First-principles data

PBEsol run on EuAg2Zn2 (I4/mmm, No. 139), on the lattice of CaAg2Zn2 finished: mean nearest-neighbour distance = 2.662 Å, avg. NN distance at the Eu site (16 neighbors) = 3.339 Å